DFT results

compound & space group & method & result \\
\hline
tetragonal ordered Ba₀.₅Sr₀.₅GaAl & P4mm & DFT-PBEsol & volume of the conventional unit cell 153.3 Å³; number of atoms in the cell 6 \\
trigonal PtSeTe & P3m1 & DFT-PBEsol & unit cell volume 65.40 Å³; number of formula units Z 1 \\